Task: estimate the r2SCAN+rVV10 result for RbNpSnTe3 in P2_1/m.
Answer: E_above_hull 32 meV per atom, cohesive energy 3.80 eV atom⁻¹, D_calc 5.78 g/cm³ and energy of formation including the spin-orbit interaction -0.977 eV atom⁻¹

Task: estimate the r2SCAN+U+rVV10 result for Na2LiCuBr5 in Cmc21.
Answer: E_above_hull 51 meV per atom and D_calc 3.92 g/cm³